[r²SCAN] hexagonal PtRh2Sn3Y3 [P-62m]: Y 4d partial density of states at the Fermi level per eV per Y atom = 0.51, Rh 4d partial density of states at the Fermi level per eV per Rh atom = 0.49, Pt 5d partial density of states at the Fermi level per eV per Pt atom = 0.12, Sn 5s partial density of states at the Fermi level per eV per Sn atom = 0.014, Sn 5p partial density of states at the Fermi level per eV per Sn atom = 0.47
[r²SCAN] monoclinic AgBa3In3 [C2/m]: Ba 5d partial density of states at the Fermi level per eV per Ba atom = 0.85, Ag 4d partial density of states at the Fermi level per eV per Ag atom = 0.071, In 5s partial density of states at the Fermi level per eV per In atom = 0.036, In 5p partial density of states at the Fermi level per eV per In atom = 1.22
[r²SCAN] orthorhombic In6La5Sr [Immm]: Sr 4d partial density of states at the Fermi level per eV per Sr atom = 0.36, La 5d partial density of states at the Fermi level per eV per La atom = 0.82, La 4f partial density of states at the Fermi level per eV per La atom = 0.077, In 5s partial density of states at the Fermi level per eV per In atom = 0.036, In 5p partial density of states at the Fermi level per eV per In atom = 0.30
[r²SCAN+rVV10] trigonal Bi2LaMg2 [P-3m1]: La 5d partial density of states at the Fermi level per eV per La atom = 1.45, La 4f partial density of states at the Fermi level per eV per La atom = 0.26, Bi 6s partial density of states at the Fermi level per eV per Bi atom = 0.024, Bi 6p partial density of states at the Fermi level per eV per Bi atom = 0.10
[r²SCAN] tetragonal B2Ru5Ta2W [P4/mbm]: Ta 5d partial density of states at the Fermi level per eV per Ta atom = 0.34, W 5d partial density of states at the Fermi level per eV per W atom = 0.65, Ru 4d partial density of states at the Fermi level per eV per Ru atom = 0.17, B 2p partial density of states at the Fermi level per eV per B atom = 0.021
[r²SCAN] Y6CO2N3 [C2/m]: Y 4d partial density of states at the Fermi level per eV per Y atom = 0.22, C 2p partial density of states at the Fermi level per eV per C atom = 0.072, O 2p partial density of states at the Fermi level per eV per O atom = 0.025, N 2p partial density of states at the Fermi level per eV per N atom = 0.036
[r²SCAN+rVV10] orthorhombic AuH5K7 [Cmcm]: Au 5d partial density of states at the Fermi level per eV per Au atom = 0.009, H 1s partial density of states at the Fermi level per eV per H atom = 0.052
[r²SCAN] monoclinic Au5La2Sn3 [C2/c]: La 5d partial density of states at the Fermi level per eV per La atom = 0.85, La 4f partial density of states at the Fermi level per eV per La atom = 0.11, Au 5d partial density of states at the Fermi level per eV per Au atom = 0.093, Sn 5s partial density of states at the Fermi level per eV per Sn atom = 0.043, Sn 5p partial density of states at the Fermi level per eV per Sn atom = 0.40
[r²SCAN] monoclinic NiY5 [C2/m]: Y 4d partial density of states at the Fermi level per eV per Y atom = 0.76, Ni 3d partial density of states at the Fermi level per eV per Ni atom = 0.41
[r²SCAN] CaSc4Ir5 [P4/mmm]: Ca 3d partial density of states at the Fermi level per eV per Ca atom = 0.21, Sc 3d partial density of states at the Fermi level per eV per Sc atom = 0.14, Ir 5d partial density of states at the Fermi level per eV per Ir atom = 0.19
[r²SCAN] tetragonal LaRuTa [P4/nmm]: La 5d partial density of states at the Fermi level per eV per La atom = 1.31, La 4f partial density of states at the Fermi level per eV per La atom = 0.13, Ta 5d partial density of states at the Fermi level per eV per Ta atom = 0.92, Ru 4d partial density of states at the Fermi level per eV per Ru atom = 0.50
[r²SCAN+rVV10] tetragonal BaBiFZn [P4/nmm]: Ba 5d partial density of states at the Fermi level per eV per Ba atom = 0.026, Zn 3d partial density of states at the Fermi level per eV per Zn atom = 0.005, Bi 6s partial density of states at the Fermi level per eV per Bi atom = 0.00, Bi 6p partial density of states at the Fermi level per eV per Bi atom = 0.19, F 2p partial density of states at the Fermi level per eV per F atom = 0.002